DFT results

| Crystal | Symmetry | System | Method | Result |
|---|---|---|---|---|
| In2 O1 Sc4 | I4/mmm | (001) face, 15.1 Å thin film | r2SCAN+D3(BJ)-ATM | near-Fermi-level density of states (DOS, window half-width ≈ 0.2 eV) 0.479 states/eV per atom |
| film of SrGd2O4(100) [Pnma] on Y2Ge2O7(100) [P43212] | - | - | r2SCAN+rVV10 | work of separation per unit area 1.34 J/m²; shortest nearest-neighbor distance across the interface 2.18 angstrom; interface dipole potential -2.17 eV |
| Ag3 Mg3 Sc2 | R3m | - | r²SCAN | Sc 3d electron count per atom (filled states) 2.1; EF-referenced center of mass of the occupied Sc 3d partial DOS -1.44 eV; Ag 4d electron count per atom (filled states) 9.8; EF-referenced center of mass of the occupied Ag 4d partial DOS -5.25 eV |
| C3H7ClN6 | C2/m | - | r2SCAN+rVV10 | C 2p electron count per atom (filled states) 1.9; DOS-weighted average of E − E_VBM over occupied C 2p states -6.68 eV; H 1s electron count per atom (filled states) 0.5; DOS-weighted average of E − E_VBM over occupied H 1s states -7.51 eV; N 2p electron count per atom (filled states) 4.0; DOS-weighted average of E − E_VBM over occupied N 2p states -4.91 eV |
| Al1 Cr1 Hf1 Ru1 | F-43m | - | SevenNet-0 (machine-learned potential) | Hill shear modulus 40.46 GPa; isotropic Young's modulus in the Voigt–Reuss–Hill (VRH) scheme 113.1 GPa; elastic stiffness constant C11 224.8 GPa; elastic stiffness constant C12 163.1 GPa; elastic stiffness constant C44 48.52 GPa; Poisson's ratio (Voigt–Reuss–Hill average) 0.397 |
| tetragonal SiS2 | - | S on the Si site (S_{Si}), at the chemical potential limit most favorable to the defect | r2SCAN with HSE06 band edges | formation energy with the Fermi level at midgap 2.53 eV |
| NiAgAu4 | P4/mmm | - | r²SCAN | logarithmic derivative of the magnetic moment with respect to volume 2.84; bulk modulus (K) 144 GPa |
| Ag2 Ba1 F8 Ge1 | P2/m | - | r²SCAN | Ag 4d electron count per atom (filled states) 9.9; DOS-weighted average of E − E_VBM over occupied Ag 4d states -1.10 eV; Ba 5p electron count per atom (filled states) 5.9; DOS-weighted average of E − E_VBM over occupied Ba 5p states -10.99 eV; Ge 4s electron count per atom (filled states) 0.5; DOS-weighted average of E − E_VBM over occupied Ge 4s states -9.28 eV |